According to PET-OMAD-S (machine-learned potential), In2PN (space group P-4m2, no. 115) has a unit cell volume of 80.13 Å³, a number of formula units Z of 1 and a volume per atom of 20.03 Å³.

According to r²SCAN, α-quartz SiO2 has a volume of the conventional unit cell of 113.8 Å³ and a number of atoms in the cell of 9.

At the r²SCAN level, Mg2CdZnO4 (space group P-4m2) shows a unit cell volume of 102.5 Å³ and a number of atoms in the cell of 8.

At the LDA level, B2 CsBr shows a cell volume V of 70.66 Å³ and a number of formula units Z of 1.

At the r²SCAN level, La3ZnSi3 (space group Cmcm) shows a cell volume V (Z = 4) of 676.5 Å³.

At the r²SCAN level, Ta7B2 (space group Pmmn, no. 59) shows a cell volume V of 270.2 Å³ and a number of formula units Z of 2.

At the PBE level, CoNiF4 (space group Cmmm, no. 65) shows a cell volume of 141.5 Å³ and a number of atoms in the cell of 12.

At the mBEEF level, TaNiCuAl (space group F-43m, no. 216) shows a cell volume V (Z = 4) of 211.0 Å³.

According to rev-vdW-DF2, WTaSe2Te2 (space group P3m1, no. 156) has a volume of the conventional unit cell of 284.4 Å³ and a number of atoms in the cell of 12.

At the HSE06 level, HgZn4Se2Te3 (space group R3m) shows a cell volume (hexagonal axes) of 836.1 Å³ and a number of formula units Z of 3.

According to PBE, SrCaS2 (space group P4/mmm) has a unit-cell volume of 103.4 Å³ and a number of formula units Z of 1.

According to r²SCAN, Na3GaSn3S8 (space group R-3m, no. 166) has a unit-cell volume (hexagonal axes) of 1002 Å³ and a number of formula units Z of 3.

According to r2SCAN+D3(BJ)-ATM, anatase TiO2 (space group I41/amd, no. 141) has a unit-cell volume of 136.0 Å³ and a number of formula units Z of 4.

According to r²SCAN, Li2CdSi (space group F-43m, no. 216) has a volume of the unit cell (16 atoms) of 255.4 Å³ and a volume per atom of 15.96 Å³.

According to HSE06, Mg2Cd3Te5 (space group R-3m, no. 166) has a conventional cell volume (hexagonal axes) of 818.8 Å³ and a number of formula units Z of 3.

At the r²SCAN level, NaSr2ReO6 (space group I4/m, no. 87) shows a conventional cell volume of 265.0 Å³ and a number of formula units Z of 2.

According to PBEsol, LaSb9As (space group P4/nmm, no. 129) has a cell volume V (22 atoms) of 617.5 Å³.

At the PET-MAD-S 1.6+D3(BJ) (machine-learned potential) level, In3Ga3N4As2 (space group P3m1, no. 156) shows a volume of the unit cell (12 atoms) of 199.2 Å³.

According to r²SCAN, Ba2SrTeO6 (space group R-3, no. 148) has a volume of the unit cell (hexagonal axes) of 476.4 Å³, a number of formula units Z of 3 and a volume per atom of 15.88 Å³.

At the rVV10 level, AuAsSe (space group Cm, no. 8) shows a volume of the conventional unit cell (12 atoms) of 274.8 Å³.

According to r2SCAN+rVV10, MgHg2ZnGa6As6Se4 (space group Pm, no. 6) has a unit cell volume of 479.0 Å³ and a number of atoms in the cell of 20.

At the r²SCAN level, V2GaAl5 (space group P4/mmm, no. 123) shows a unit cell volume of 115.4 Å³, a number of formula units Z of 1 and a volume per atom of 14.42 Å³.

At the PBEsol level, Ni3P (space group I-4) shows a unit cell volume (32 atoms) of 337.9 Å³.

According to HISS, BaNiSe3 (space group P63/mmc, no. 194) has a unit-cell volume of 246.0 Å³, a number of formula units Z of 2 and a volume per atom of 24.60 Å³.